Compound; Symmetry; Method; Result
tetragonal Ni2FeAl; No. 139; r²SCAN; "states at the Fermi level per eV per atom of its element (Ni 3d) 1.09; states at the Fermi level per eV per atom of its element (Fe 3d) 1.29; states at the Fermi level per eV per atom of its element (Al 3p) 0.34"
tetragonal La2Au4InGa3; No. 115; r²SCAN; "states at the Fermi level per eV per atom of its element (La 5d) 1.03; states at the Fermi level per eV per atom of its element (La 4f) 0.11; states at the Fermi level per eV per atom of its element (Au 5d) 0.13; states at the Fermi level per eV per atom of its element (In 5s) 0.035; states at the Fermi level per eV per atom of its element (In 5p) 0.42; states at the Fermi level per eV per atom of its element (Ga 4s) 0.050"
Sm3Ru2Ge4; C2/m; r²SCAN; "states at the Fermi level per eV per atom of its element (Sm 5d) 0.47; states at the Fermi level per eV per atom of its element (Ru 4d) 0.63; states at the Fermi level per eV per atom of its element (Ge 4s) 0.029; states at the Fermi level per eV per atom of its element (Ge 4p) 0.21"
rhombohedral Ac2Rh; No. 166; r²SCAN+rVV10; "states at the Fermi level per eV per atom of its element (Ac 6d) 0.81; states at the Fermi level per eV per atom of its element (Ac 5f) 0.11; states at the Fermi level per eV per atom of its element (Rh 4d) 0.096"
Cr2MnZnN; Amm2; r²SCAN; "states at the Fermi level per eV per atom of its element (Cr 3d) 0.28; states at the Fermi level per eV per atom of its element (Mn 3d) 0.16; states at the Fermi level per eV per atom of its element (Zn 3d) 0.004; states at the Fermi level per eV per atom of its element (N 2p) 0.043"
orthorhombic PdSnSe2; No. 31; r²SCAN; "states at the Fermi level per eV per atom of its element (Pd 4d) 0.21; states at the Fermi level per eV per atom of its element (Sn 5s) 0.086; states at the Fermi level per eV per atom of its element (Sn 5p) 0.070; states at the Fermi level per eV per atom of its element (Se 4p) 0.25"
orthorhombic Ni2FeS4; No. 74; r²SCAN; "states at the Fermi level per eV per atom of its element (Ni 3d) 0.38; states at the Fermi level per eV per atom of its element (Fe 3d) 0.75; states at the Fermi level per eV per atom of its element (S 3p) 0.23"
Mg3CoPd2In3; P-62m; r²SCAN; "states at the Fermi level per eV per atom of its element (Co 3d) 0.83; states at the Fermi level per eV per atom of its element (Pd 4d) 0.097; states at the Fermi level per eV per atom of its element (In 5s) 0.062; states at the Fermi level per eV per atom of its element (In 5p) 0.34"
tetragonal HfZrPd; No. 129; r²SCAN; "states at the Fermi level per eV per atom of its element (Hf 5d) 0.59; states at the Fermi level per eV per atom of its element (Zr 4d) 0.68; states at the Fermi level per eV per atom of its element (Pd 4d) 0.23"
hexagonal Zn3GaAl; No. 186; r²SCAN; "states at the Fermi level per eV per atom of its element (Zn 3d) 0.009; states at the Fermi level per eV per atom of its element (Ga 4s) 0.11; states at the Fermi level per eV per atom of its element (Ga 4p) 0.24; states at the Fermi level per eV per atom of its element (Al 3p) 0.26"
trigonal Ti5Ni7; No. 164; r²SCAN; "states at the Fermi level per eV per atom of its element (Ti 3d) 0.99; states at the Fermi level per eV per atom of its element (Ni 3d) 0.51"
hexagonal SrCu2Ga3; No. 191; r²SCAN; "states at the Fermi level per eV per atom of its element (Sr 4d) 0.31; states at the Fermi level per eV per atom of its element (Cu 3d) 0.087; states at the Fermi level per eV per atom of its element (Ga 4s) 0.051; states at the Fermi level per eV per atom of its element (Ga 4p) 0.27"